Crystal	Symmetry	System	Method	ΔE_f(q = 0) with the Fermi energy at the VBM [eV]	ΔE_f(q = -1) with the Fermi energy at the VBM [eV]
CdZnTe2	Cm	nitrogen-for-tellurium substitution, at (0.81, 0, 0.8) on Wyckoff site 2a, growth optimized to form this defect	r2SCAN+rVV10 with HSE06 band edges	2.95	3.01